Q: What does HSE06 with spin-orbit coupling give for Sr2Pb (Cmce, no. 64)?
A: The band gap by HSE06 with spin-orbit coupling is 0.00 eV, the inversion energy by HSE06 (negative if inverted) is -0.29 eV and the topological band gap by HSE06 is 0.00 eV.

Q: What does HSE06 with spin-orbit coupling give for SnTe5 (P2/m, no. 10)?
A: The band gap by HSE06 with spin-orbit coupling is 0.00 eV and the topological band gap by HSE06 is 0.00 eV.